Calculated properties

| crystal | symmetry | system | functional | remark | result |
|---|---|---|---|---|---|
| GaSe2 | P-1 | conduction-band electrons | r2SCAN + SOC | The undoped crystal's own electrons and holes change the coefficient by 10 μV/K or more up to 10¹⁸ per cm³ at 900 K, and the second set's often at heavier doping and lower temperature too. Those values hang on the gap, and on giving electrons and holes the same relaxation time. r2SCAN usually makes a gap too narrow. HSE06 gives these bands a gap of 1.34 eV | peak thermoelectric power factor per relaxation time at 300 K for a thermopower magnitude of 100 μV/K or more 3.5 ×10¹⁰ W/(m K² s); peak thermoelectric power factor per relaxation time at 600 K for a thermopower magnitude of 100 μV/K or more 17 ×10¹⁰ W/(m K² s); peak thermoelectric power factor per relaxation time at 900 K for a thermopower magnitude of 100 μV/K or more 40 ×10¹⁰ W/(m K² s) |
| Y2Si3O3N4 | P-421m | valence-band holes | HSE06 + SOC | - | max. power factor/τ (T = 300 K) 5.7 ×10¹⁰ W/(m K² s); max. power factor/τ (T = 600 K) 14 ×10¹⁰ W/(m K² s); max. power factor/τ (T = 900 K) 20 ×10¹⁰ W/(m K² s) |
| dysprosium arsenate | I41/amd | valence-band holes | hybrid DFT (HSE06) | - | max. power factor/τ (T = 300 K) 32 ×10¹⁰ W/(m K² s); max. power factor/τ (T = 600 K) 58 ×10¹⁰ W/(m K² s); max. power factor/τ (T = 900 K) 66 ×10¹⁰ W/(m K² s) |
| tin monoxide | Pmn21 | conduction-band electrons | r2SCAN + SOC | - | peak thermoelectric power factor per relaxation time at 300 K for a thermopower magnitude of 100 μV/K or more 3.7 ×10¹⁰ W/(m K² s); peak thermoelectric power factor per relaxation time at 600 K for a thermopower magnitude of 100 μV/K or more 26 ×10¹⁰ W/(m K² s) |
| GaTiSbO6 | P42nm | conduction-band electrons | r2SCAN + SOC | - | max. power factor/τ (T = 300 K) 5.3 ×10¹⁰ W/(m K² s); max. power factor/τ (T = 600 K) 15 ×10¹⁰ W/(m K² s); max. power factor/τ (T = 900 K) 27 ×10¹⁰ W/(m K² s) |
| As2S5 | Fdd2 | electrons | r2SCAN + SOC | - | max. power factor/τ (T = 300 K) 10 ×10¹⁰ W/(m K² s); max. power factor/τ (T = 600 K) 21 ×10¹⁰ W/(m K² s); max. power factor/τ (T = 900 K) 27 ×10¹⁰ W/(m K² s) |
| ZrSe5 | Cmcm | conduction-band electrons | HSE06 + SOC | - | max. power factor/τ (T = 300 K) 15 ×10¹⁰ W/(m K² s); max. power factor/τ (T = 600 K) 43 ×10¹⁰ W/(m K² s); max. power factor/τ (T = 900 K) 71 ×10¹⁰ W/(m K² s) |
| Mg2ZnF6 | Pnnm | valence-band holes | HSE06 + SOC | The holes are so heavy that they may hop rather than move in bands, which the calculation assumes | max. power factor/τ (T = 300 K) 12 ×10¹⁰ W/(m K² s); max. power factor/τ (T = 600 K) 11 ×10¹⁰ W/(m K² s); max. power factor/τ (T = 900 K) 8.5 ×10¹⁰ W/(m K² s) |
| holmium hydride oxide | F-43m | valence-band holes | r2SCAN + SOC | - | max. power factor/τ (T = 300 K) 68 ×10¹⁰ W/(m K² s); max. power factor/τ (T = 600 K) 130 ×10¹⁰ W/(m K² s); max. power factor/τ (T = 900 K) 160 ×10¹⁰ W/(m K² s) |
| Ca3SnTe4 | P4/mmm | valence-band holes | HSE06 + SOC | - | peak thermoelectric power factor per relaxation time at 900 K for a thermopower magnitude of 100 μV/K or more 24 ×10¹⁰ W/(m K² s) |
| PbSbO2Cl | Cmcm | valence-band holes | r2SCAN + SOC | - | max. power factor/τ (T = 300 K) 8.7 ×10¹⁰ W/(m K² s); max. power factor/τ (T = 600 K) 19 ×10¹⁰ W/(m K² s); max. power factor/τ (T = 900 K) 30 ×10¹⁰ W/(m K² s) |
| Rb3VO(CO3)(O2)2 | Cm | electrons | r2SCAN + SOC | The electrons are so heavy that they may hop rather than move in bands, which the calculation assumes | max. power factor/τ (T = 300 K) 3.5 ×10¹⁰ W/(m K² s); max. power factor/τ (T = 600 K) 2.5 ×10¹⁰ W/(m K² s); max. power factor/τ (T = 900 K) 1.8 ×10¹⁰ W/(m K² s) |
| Al7BN8 | Cm | conduction-band electrons | HSE06 + SOC | - | peak thermoelectric power factor per relaxation time at 900 K for a thermopower magnitude of 100 μV/K or more 16 ×10¹⁰ W/(m K² s) |
| magnesium telluride | R3m | valence-band holes | HSE06 + SOC | - | max. power factor/τ (T = 300 K) 7.2 ×10¹⁰ W/(m K² s); max. power factor/τ (T = 600 K) 18 ×10¹⁰ W/(m K² s); max. power factor/τ (T = 900 K) 30 ×10¹⁰ W/(m K² s) |
| CuTaO3 | R-3 | conduction-band electrons | r2SCAN + SOC | The undoped crystal's own electrons and holes change the coefficient by 10 μV/K or more up to 10¹⁸ per cm³ at 900 K, and the second set's often at heavier doping and lower temperature too. Those values hang on the gap, and on giving electrons and holes the same relaxation time. r2SCAN usually makes a gap too narrow. HSE06 gives these bands a gap of 2.93 eV | max. power factor/τ (T = 300 K) 35 ×10¹⁰ W/(m K² s); max. power factor/τ (T = 600 K) 42 ×10¹⁰ W/(m K² s); max. power factor/τ (T = 900 K) 41 ×10¹⁰ W/(m K² s) |
| CuScTe2 | C2/m | valence-band holes | r2SCAN + SOC | The undoped crystal's own electrons and holes change the coefficient by 10 μV/K or more up to 10¹⁸ per cm³ at 300 K, up to 10¹⁹ at 600 K and up to 10²⁰ at 900 K, and the second set's often at heavier doping and lower temperature too. Those values hang on the gap, and on giving electrons and holes the same relaxation time. r2SCAN usually makes a gap too narrow. HSE06 gives these bands a gap of 0.48 eV | max. power factor/τ (T = 300 K) 4.3 ×10¹⁰ W/(m K² s); max. power factor/τ (T = 600 K) 13 ×10¹⁰ W/(m K² s); max. power factor/τ (T = 900 K) 24 ×10¹⁰ W/(m K² s) |
| BaTe2O6 | Cmcm | valence-band holes | r2SCAN + SOC | - | max. power factor/τ (T = 300 K) 13 ×10¹⁰ W/(m K² s); max. power factor/τ (T = 600 K) 28 ×10¹⁰ W/(m K² s); max. power factor/τ (T = 900 K) 35 ×10¹⁰ W/(m K² s) |
| cubic lead titanate | - | conduction-band electrons | HSE06 + SOC | - | max. power factor/τ (T = 300 K) 42 ×10¹⁰ W/(m K² s); max. power factor/τ (T = 600 K) 82 ×10¹⁰ W/(m K² s); max. power factor/τ (T = 900 K) 120 ×10¹⁰ W/(m K² s) |
| TiCoAs | Pnma | valence-band holes | r2SCAN + SOC | The undoped crystal's own electrons and holes change the coefficient by 10 μV/K or more up to 10²¹ per cm³ at 300 K, up to 10²¹ at 600 K and up to 10²¹ at 900 K, and the second set's often at heavier doping and lower temperature too. Those values, of which some even have their sign reversed, hang on the overlap, and on giving electrons and holes the same relaxation time. r2SCAN can close a real gap. HSE06 gives these bands no gap | max. power factor/τ (T = 300 K) 6.7 ×10¹⁰ W/(m K² s); max. power factor/τ (T = 600 K) 3.8 ×10¹⁰ W/(m K² s); max. power factor/τ (T = 900 K) 1.8 ×10¹⁰ W/(m K² s) |
| thallium(I) arsenate | P63 | valence-band holes | HSE06 + SOC | - | max. power factor/τ (T = 300 K) 14 ×10¹⁰ W/(m K² s); max. power factor/τ (T = 600 K) 24 ×10¹⁰ W/(m K² s); max. power factor/τ (T = 900 K) 31 ×10¹⁰ W/(m K² s) |
| vacancy-ordered double perovskite cesium tellurium bromide | - | valence-band holes | HSE06 + SOC | - | max. power factor/τ (T = 300 K) 20 ×10¹⁰ W/(m K² s); max. power factor/τ (T = 600 K) 28 ×10¹⁰ W/(m K² s); max. power factor/τ (T = 900 K) 31 ×10¹⁰ W/(m K² s) |
| LiMgAs | F-43m | conduction-band electrons | HSE06 + SOC | - | max. power factor/τ (T = 300 K) 7.3 ×10¹⁰ W/(m K² s); max. power factor/τ (T = 600 K) 20 ×10¹⁰ W/(m K² s); max. power factor/τ (T = 900 K) 36 ×10¹⁰ W/(m K² s) |
| Sn2GeF8 | C2/m | electrons | HSE06 + SOC | - | max. power factor/τ (T = 300 K) 26 ×10¹⁰ W/(m K² s); max. power factor/τ (T = 600 K) 56 ×10¹⁰ W/(m K² s); max. power factor/τ (T = 900 K) 72 ×10¹⁰ W/(m K² s) |
| Sr4ZnRe2O12 | R-3m | conduction-band electrons | HSE06 + SOC | - | max. power factor/τ (T = 300 K) 24 ×10¹⁰ W/(m K² s); max. power factor/τ (T = 600 K) 29 ×10¹⁰ W/(m K² s); max. power factor/τ (T = 900 K) 29 ×10¹⁰ W/(m K² s) |
| InSiSe3 | P-31m | conduction-band electrons | HSE06 + SOC | - | peak thermoelectric power factor per relaxation time at 300 K for a thermopower magnitude of 100 μV/K or more 1.6 ×10¹⁰ W/(m K² s); peak thermoelectric power factor per relaxation time at 600 K for a thermopower magnitude of 100 μV/K or more 5.7 ×10¹⁰ W/(m K² s) |
| SrLaTa2O3N3 | P1 | electrons | HSE06 + SOC | - | peak thermoelectric power factor per relaxation time at 300 K for a thermopower magnitude of 100 μV/K or more 5.2 ×10¹⁰ W/(m K² s); peak thermoelectric power factor per relaxation time at 600 K for a thermopower magnitude of 100 μV/K or more 20 ×10¹⁰ W/(m K² s) |
| SrCuBi | P63/mmc | conduction-band electrons | r2SCAN + SOC | The undoped crystal's own electrons and holes change the coefficient by 10 μV/K or more up to 10²⁰ per cm³ at 300 K, up to 10²¹ at 600 K and up to 10²¹ at 900 K, and the second set's often at heavier doping and lower temperature too. Those values hang on the overlap, and on giving electrons and holes the same relaxation time. r2SCAN can close a real gap | peak thermoelectric power factor per relaxation time at 300 K for a thermopower magnitude of 100 μV/K or more 18 ×10¹⁰ W/(m K² s) |
| tetragonal thallium indium ditelluride | I4/mcm | valence-band holes | HSE06 + SOC | - | peak thermoelectric power factor per relaxation time at 900 K for a thermopower magnitude of 100 μV/K or more 15 ×10¹⁰ W/(m K² s) |
| hafnium germanate | I41/a | valence-band holes | r2SCAN + SOC | - | max. power factor/τ (T = 300 K) 27 ×10¹⁰ W/(m K² s); max. power factor/τ (T = 600 K) 40 ×10¹⁰ W/(m K² s); max. power factor/τ (T = 900 K) 44 ×10¹⁰ W/(m K² s) |
| Ba3YB9O18 | P63/m | valence-band holes | HSE06 + SOC | The holes are so heavy that they may hop rather than move in bands, which the calculation assumes | max. power factor/τ (T = 300 K) 7.3 ×10¹⁰ W/(m K² s); max. power factor/τ (T = 600 K) 8.8 ×10¹⁰ W/(m K² s); max. power factor/τ (T = 900 K) 9.3 ×10¹⁰ W/(m K² s) |
| Si2(CN2)N2 | Aea2 | conduction-band electrons | HSE06 + SOC | - | max. power factor/τ (T = 300 K) 9.5 ×10¹⁰ W/(m K² s); max. power factor/τ (T = 600 K) 30 ×10¹⁰ W/(m K² s); max. power factor/τ (T = 900 K) 51 ×10¹⁰ W/(m K² s) |
| lanthanum oxycarbonate | C2/c | conduction-band electrons | HSE06 + SOC | - | max. power factor/τ (T = 300 K) 10 ×10¹⁰ W/(m K² s); max. power factor/τ (T = 600 K) 23 ×10¹⁰ W/(m K² s); max. power factor/τ (T = 900 K) 32 ×10¹⁰ W/(m K² s) |